Calculated properties

Within r2SCAN+rVV10, C6H2Cl4InN2S4 (No. 63) is found to have a me* of 3.10 m_0. Within rVV10, C2H8N4O3 (No. 14) (under an applied pressure of 2 GPa) is found to have a me* of 1.67 m_0.